First-principles data

Formula	Space group	System	Method	Remark	net magnetization [μB/atom]
ordered HgTe0.5Se0.5	Cmmm	-	r2SCAN+rVV10	-	0.00
LaCoGe (lanthanum cobalt germanide)	P4/nmm	(001) plane strained biaxially by -2.25%	GGA-PBEsol	-	0.08
intermetallic Zr5RuCo4	P4/mmm	(1 1 0) surface plane, 9.0 Å thick film	r2SCAN+rVV10	-	0.23
SrMgAl4C4 (strontium magnesium aluminum carbide)	P2/m	-	r2SCAN meta-GGA	-	0.00
Hf3Te2	I4/mmm	-	r2SCAN+rVV10	-	0.00
AlZnCo2Ir2Ti2	P-4m2	-	r2SCAN meta-GGA	-	0.13
Li7MnN4 (lithium manganese nitride)	P42/nmc	-	r2SCAN meta-GGA	-	0.00
BaNi3V2O10H2	R-3m	-	r2SCAN+U	-	0.00
Gd2Cu2GeSn	P-6m2	-	DFT-LDA	-	2.35
vanadium diselenide	R3m	pressurized to 3 GPa	PBEsol+SOC	-	0.25
Ce2S2Te	P-3m1	-	PBEsol+SOC	-	0.38
intermetallic MnNi3Ga2	P-3m1	(0001) plane strained biaxially by +1.5%	MS-PBEl	-	0.75
MnSnSe4	P2/m	sheet, 1 layer	TASK	-	0.50
intermetallic Ti3Co2In3	P-62m	-	r2SCAN meta-GGA	-	0.00
ZrFeSi	Pnma	-	r2SCAN meta-GGA	-	0.67
CaMnO2 (calcium manganese oxide)	P4/mmm	-	LDA (VWN)	not the ground state	0.84